La3Ir2Cu2Ge4 (space group Immm) by DFT (r2SCAN) -> bandgap calculated with spin–orbit coupling (SOC) 0.00 eV
Zn₀.₂₈₆Mg₀.₇₁₄V₂O₆ (space group C2/m, No. 12), substitutionally disordered alloy by hybrid DFT (HSE06) -> bandgap calculated with spin–orbit coupling (SOC) 4.04 eV, computed smallest valence-to-conduction band separation at the same k-point 4.07 eV, computed E_g bowing factor 0.13 eV